Simulation summary

Rb2YUSe4 [P2/m, No. 10] by r2SCAN+rVV10 -> nearest neighbours (Y–Se) 2.89 Å, nearest neighbours (U–Se) 2.95 Å, nearest neighbours (Rb–Se) 3.40 Å
Na3Ce2PaS6 [C2/m, No. 12] by r2SCAN meta-GGA -> nearest neighbours (Pa–S) 2.78 Å, nearest neighbours (Ce–S) 2.88 Å, nearest neighbours (Na–S) 2.92 Å
W3Ni2Ir2 [Cmmm, No. 65] by r2SCAN meta-GGA -> nearest neighbours (Ni–Ni) 2.32 Å, nearest neighbours (Ni–Ir) 2.52 Å, nearest neighbours (W–Ni) 2.62 Å, nearest neighbours (W–W) 2.70 Å
RbTlCu2Cl4 [I222, No. 23] by r2SCAN+rVV10 -> nearest neighbours (Cu–Cl) 2.12 Å, nearest neighbours (Tl–Cl) 3.17 Å, nearest neighbours (Rb–Cl) 3.22 Å
Rb4NiSbCl12 [Cmmm] by r2SCAN+U+rVV10 -> nearest neighbours (Ni–Cl) 2.25 Å, nearest neighbours (Sb–Cl) 2.39 Å, nearest neighbours (Rb–Cl) 3.28 Å
Na4CdTl3 [P-4m2] by r2SCAN meta-GGA -> nearest neighbours (Cd–Tl) 3.18 Å, nearest neighbours (Na–Tl) 3.18 Å, nearest neighbours (Na–Na) 3.21 Å
Cs2SrU2O7 [I4/mmm] by r2SCAN+U -> nearest neighbours (U–O) 1.99 Å, nearest neighbours (Sr–O) 2.87 Å, nearest neighbours (Cs–O) 3.12 Å
V5As4 [I4/m] by r2SCAN meta-GGA -> nearest neighbours (V–As) 2.48 Å
Ti4GaC2As [P-6m2, No. 187] by r2SCAN meta-GGA -> nearest neighbours (Ti–C) 2.13 Å, nearest neighbours (Ti–As) 2.62 Å, nearest neighbours (Ti–Ga) 2.83 Å
CaTaO2N [I4/mcm, No. 140] by r2SCAN meta-GGA -> nearest neighbours (Ta–O) 2.01 Å, nearest neighbours (Ta–N) 2.04 Å, nearest neighbours (Ca–O) 2.46 Å
CaSc2In3 [P4/mmm, No. 123] by r2SCAN meta-GGA -> nearest neighbours (Sc–In) 3.08 Å, nearest neighbours (Ca–In) 3.30 Å
C18H28Cl4N4O10S2Zn [P-1, No. 2] by r2SCAN+rVV10 -> nearest neighbours (H–C) 1.09 Å, nearest neighbours (C–O) 1.25 Å, nearest neighbours (N–C) 1.32 Å, nearest neighbours (C–C) 1.40 Å, nearest neighbours (O–S) 1.44 Å, nearest neighbours (C–Cl) 1.72 Å
BaSmTcN4 [P2_1/m, No. 11] by r2SCAN meta-GGA -> nearest neighbours (Tc–N) 1.77 Å, nearest neighbours (Sm–N) 2.40 Å, nearest neighbours (Ba–N) 2.76 Å
Pd2In [C2/m, No. 12] by r2SCAN meta-GGA -> nearest neighbours (Pd–In) 2.73 Å, nearest neighbours (Pd–Pd) 2.80 Å
CsSn3Cl8 [Cm] by r2SCAN+rVV10 -> nearest neighbours (Sn–Cl) 2.47 Å, nearest neighbours (Cs–Cl) 3.40 Å
PuNiAsN [P4/nmm, No. 129] by r2SCAN meta-GGA -> nearest neighbours (Pu–N) 2.25 Å, nearest neighbours (Ni–As) 2.32 Å
Na2NiSi4O10 [P-1, No. 2] by r2SCAN+U -> nearest neighbours (Si–O) 1.57 Å, nearest neighbours (Ni–O) 2.01 Å, nearest neighbours (Na–O) 2.32 Å
Ti4CuN2 [Cmcm] by r2SCAN meta-GGA -> nearest neighbours (Ti–N) 2.06 Å, nearest neighbours (Ti–Cu) 2.49 Å
Y6GeTe5 [C2/m] by r2SCAN+rVV10 -> nearest neighbours (Y–Ge) 2.82 Å, nearest neighbours (Y–Te) 3.06 Å
Cu7Ag [Fmmm, No. 69] by r2SCAN meta-GGA -> nearest neighbours (Cu–Cu) 2.48 Å, nearest neighbours (Cu–Ag) 2.59 Å
K4AtBr3 [Cmmm, No. 65] by r2SCAN+rVV10 -> nearest neighbours (K–Br) 3.25 Å, nearest neighbours (K–At) 3.46 Å
Y3Sc [Cmcm] by r2SCAN meta-GGA -> nearest neighbours (Sc–Sc) 3.49 Å, nearest neighbours (Y–Sc) 3.49 Å, nearest neighbours (Y–Y) 3.51 Å
EuAuP [P6_3/mmc, No. 194] by r2SCAN meta-GGA -> nearest neighbours (Au–P) 2.48 Å, nearest neighbours (Eu–P) 3.23 Å
RbBaCrF6 [Imma] by r2SCAN+U -> nearest neighbours (Cr–F) 1.89 Å, nearest neighbours (Ba–F) 2.53 Å, nearest neighbours (Rb–F) 2.81 Å
Rh5GaB2 [Immm, No. 71] by r2SCAN meta-GGA -> nearest neighbours (Rh–B) 2.12 Å, nearest neighbours (Rh–Ga) 2.74 Å
Rb2TeO3 [P-3] by r2SCAN meta-GGA -> nearest neighbours (Te–O) 1.86 Å, nearest neighbours (Rb–O) 2.84 Å
Cu2HgGeTe2Se2 [Fmm2, No. 42] by r2SCAN+rVV10 -> nearest neighbours (Cu–Se) 2.42 Å, nearest neighbours (Ge–Se) 2.43 Å, nearest neighbours (Cu–Te) 2.54 Å, nearest neighbours (Hg–Se) 2.74 Å
U2PtSi2 [C2/m, No. 12] by r2SCAN meta-GGA -> nearest neighbours (Si–Si) 2.38 Å, nearest neighbours (Pt–Si) 2.40 Å, nearest neighbours (U–U) 2.56 Å
C18H4F10N2O [P1, No. 1] by r2SCAN+rVV10 -> nearest neighbours (C–H) 1.08 Å, nearest neighbours (C–N) 1.29 Å, nearest neighbours (C–F) 1.32 Å, nearest neighbours (C–O) 1.36 Å
Sc6GeAs2S3 [C2/m, No. 12] by r2SCAN meta-GGA -> nearest neighbours (Sc–Ge) 2.66 Å, nearest neighbours (Sc–S) 2.67 Å, nearest neighbours (Sc–As) 2.68 Å
AgTi2Se4 [P2/m, No. 10] by r2SCAN meta-GGA -> nearest neighbours (Ti–Se) 2.57 Å, nearest neighbours (Ag–Se) 2.75 Å
Zr2CuIn3 [Cm] by r2SCAN meta-GGA -> nearest neighbours (Cu–In) 2.58 Å, nearest neighbours (In–In) 2.81 Å, nearest neighbours (Zr–Cu) 2.93 Å